Calculations on Cu(001) on Li2CO3(001) (zabuyelite structure) with r²SCAN+rVV10 yield a metal–substrate distance of 2.50 angstrom.
Calculations on Zr(0001) on Li2SiO3(100) (lithium metasilicate structure) with r²SCAN+rVV10 yield a metal–substrate distance of 2.19 angstrom.
Calculations on Ag(001) on top of Ti-ended tetragonal perovskite-structured PbTiO3(100) with r²SCAN+rVV10 yield a metal–substrate distance of 2.40 angstrom.
With r²SCAN+rVV10, we obtain for CuPd(110) on top of SiO2(0001) (quartz type) a metal–substrate distance of 2.88 angstrom.
With r²SCAN+rVV10, we obtain for In(101) on top of scheelite-structured PbWO4(001) a metal–substrate distance of 2.61 angstrom.
Calculations on Ni(111) on top of rutile-structured SnO2(110) with r²SCAN+rVV10 yield a metal–substrate distance of 1.56 angstrom.
With r²SCAN+rVV10, we obtain for Au(111) on top of scheelite-structured BaWO4(101) a metal–substrate distance of 2.64 angstrom.